Calculated properties

Task: estimate the r²SCAN result for monoclinic AlHfBO5 in P2_1/c.
Answer: calculated bandgap 5.79 eV

Task: estimate the r²SCAN result for TbNi3Ga2 in P6/mmm.
Answer: density of states at the Fermi level 0.47 per eV per atom

Q: What does r²SCAN give for a substitutional germanium impurity at the nitrogen site (Ge_N) (5-fold site) in orthorhombic CsLi2H6N3 in Cmcm (1 in 12)?
A: The M_tot per cell is 1 μB.

Task: estimate the r²SCAN with HSE06 band edges result for interstitial H in Li2(OH)I in Pnma.
Answer: (+1/-1) transition level above the valence band 3.30 eV and (+1/-1) transition level below the conduction band 2.15 eV

Q: What does r²SCAN shifted to the HSE06 gap give for CsEuP4O12 in P21/c?
A: The 589 nm refractive index along an indicatrix axis inclined at 61° to a is 1.59, the 589 nm refractive index for polarization 27° off the c-axis is 1.62 and the b-axis refractive index at 589 nm is 1.62.

Task: estimate the r²SCAN+rVV10 result for Pm-3m VRh3(100) on a P2/c GdTaO4(001) substrate.
Answer: closest atomic contact across the interface 1.85 angstrom and interfacial dipole 0.41 eV

Q: What does r²SCAN give for Ti4AlGe6Si in I-4m2?
A: The L* value is 78, the colour parameter a* is -1, the CIELAB b* is 0.00 and the C* is 1.

Q: What does r²SCAN+D3(BJ)-ATM give for monoclinic CdSbO2Cl in C2/m?
A: The average volume per atom is 17.3 Å³ per atom.